crystal	space group	case	functional	remark	result
Sr3SbBO3	No. 194	C at the Sb position (C_Sb)	r²SCAN with HSE06 band edges	-	transition level above valence band (+2/+1) 0.19 eV; transition level below conduction band (+2/+1) 2.73 eV; transition level above valence band (+1/0) 0.96 eV; transition level below conduction band (+1/0) 1.96 eV; transition level above valence band (0/-1) 1.65 eV; transition level below conduction band (0/-1) 1.28 eV
YAlS3	No. 40	-	r²SCAN+rVV10	-	electron mass within layers 0.52 m_e; electron density of states mass 1.2 m_e; effective density of conduction states at 300 K 3.2e+19 per cm³; distance to the next conduction band 0.00 eV; hole mass 1.9 m_e; hole mass within layers 3.9 m_e
BiAsO4 (bismuth orthoarsenate)	No. 88	at 300 K	r2SCAN	-	median free path (heat carriers) 5.3 nm; median speed (heat carriers) 2.0 km/s; median lifetime (heat carriers) 3.8 ps
FeNi14Ru	Amm2	-	r2SCAN	-	site moments (Fe) 3.09 μB; site moments (Ru) 1.09 μB
Zr5Ga2C3	No. 166	Ga self-interstitial (Ga_i)	r2SCAN	with the framework broken	binding energy of one added Ga atom 1.06 eV
CaMn4O8	No. 12	-	r²SCAN+U	-	effective density of valence states at 300 K 5.2e+19 per cm³; distance to the next valence band of its spin 0.01 eV; distance to the valence top of the other spin 1.53 eV
tetragonal zircon bismuth vanadium tetraoxide	-	-	r²SCAN+rVV10	-	density-of-states mass of the electrons 6.11 mₑ; density-of-states mass of the holes 1.59 mₑ; electrons' least distance to the next band, among the states near their edge 0.36 eV; electron mass in the lightest direction 0.55 mₑ; electron mass in the heaviest direction 5.70 mₑ; distance from the electrons' edge to the other spin's 0.00 eV
La4C2Cl5	No. 71	-	r²SCAN+rVV10	-	interband ε2 (0.5 eV) 6.4; interband ε2 (0.75 eV) 0.90; interband ε2 (1 eV) 1.7; interband ε2 (1.25 eV) 2.6; interband ε2 (1.5 eV) 1.8; interband ε2 (2 eV) 2.9
C10H14N8O4S2	No. 14	H vacancy (V_H), site 4e at 0.43 0.11 0.42	HSE06	-	transition level above valence band (+1/0) 0.51 eV; transition level below conduction band (+1/0) 4.48 eV; transition level above valence band (0/-1) 2.72 eV; transition level below conduction band (0/-1) 2.27 eV
Rb2(OH)Br	No. 11	holes	HSE06 with spin–orbit coupling	-	Seebeck coefficient at 300 K (doping 1e+18 per cm³) 709 μV/K; Seebeck coefficient at 300 K (doping 1e+19 per cm³) 512 μV/K; Seebeck coefficient at 300 K (doping 1e+20 per cm³) 323 μV/K; Seebeck coefficient at 300 K (doping 1e+21 per cm³) 173 μV/K
Pt2CuAl	Pmmm	-	HSE06	-	density of states within about 0.2 eV of the Fermi level 0.174 states/eV per atom; energy relative to the I4/mmm structure 23.77 meV/atom
SrNbO3	No. 62	-	PBEsol+DMFT at 600 K	-	magnetic ions' share of the states at the poorer edge of the gap by DMFT, taken as 0 if there is no gap or a wide band sets it 0.00 %